Computed values

According to MACE-MPA-0 (machine-learned potential), Pd<sub>5</sub>Cu in P4/mmm, #123 has a unit-cell volume of 89.82 Å³ and a number of formula units Z of 1.